Calculated properties

Tl2PbI4 in No. 12 by r²SCAN -> cell volume V (Z = 2) 609.4 Å³
Cs2Na2Tl2BiSb in Pm by HSE06 -> cell volume V (8 atoms) 330.0 Å³, volume per atom 41.24 Å³
marcasite-type RuAs2 in Pnnm by SevenNet-l3i5+D3(BJ) (machine-learned potential) -> cell volume V (Z = 2) 100.3 Å³
CaTiN2 in No. 122 by r2SCAN+rVV10 -> cell volume V (16 atoms) 225.8 Å³, volume per atom 14.11 Å³
Tl2U3SbO12 in C2/m by r2SCAN+U -> cell volume V (36 atoms) 674.6 Å³, volume per atom 18.74 Å³
LiTaTeO6 in No. 146 by HSE06 -> cell volume V (hexagonal axes) 305.4 Å³, number of atoms in the cell 27
TiBr2Cl2 in No. 5 by PBE+D3(BJ) -> cell volume V (20 atoms) 540.9 Å³, volume per atom 27.05 Å³
WRe3Co in Amm2 by r²SCAN -> cell volume V (Z = 4) 283.6 Å³
Pr8RhV4O20(AsO4)3 in No. 121 by r²SCAN -> cell volume V (Z = 2) 1425 Å³
Y10Ir3Pd27 in No. 87 by r²SCAN -> cell volume V (Z = 4) 2734 Å³
Rb2AgSbCl6 in No. 225 by LDA -> cell volume V 1102 Å³, number of atoms in the cell 40
zincblende AlN by PET-OMat-S (machine-learned potential) -> cell volume V (Z = 4) 85.31 Å³